r2SCAN with spin–orbit coupling gives p-type conduction in platinum sesquisulfide [R-3m] (remark: The undoped crystal's own electrons and holes change the coefficient by 10 μV/K or more up to 10²¹ per cm³ at 300 K, up to 10²¹ at 600 K and up to 10²¹ at 900 K, and the second set's often at heavier doping and lower temperature too. Those values hang on the overlap, and on giving electrons and holes the same relaxation time. r2SCAN can close a real gap. HSE06 gives these bands no gap) a thermoelectric power at 900 K and a carrier density of 1e+18 cm⁻³ of 26 uV/K, a thermoelectric power at 900 K and a carrier density of 1e+19 cm⁻³ of 26 uV/K, a thermoelectric power at 900 K and a carrier density of 1e+20 cm⁻³ of 25 uV/K and a thermoelectric power at 900 K and a carrier density of 1e+21 cm⁻³ of 22 uV/K. r²SCAN gives PtSr6Ba8 [R-3] a m(Sr) of 0.04 μB. r2SCAN+rVV10 gives C20H26CdN4O12S2 [P-1] an energy above the convex hull of 174 meV/atom, a crystal binding energy relative to isolated atoms of 4.73 eV per atom and a crystal density of 1.93 g/cm^3. r2SCAN-L predicts that Co3PtFe2Re4 [P4mm] has a total magnetic moment per atom of 0.9 μ_B/atom.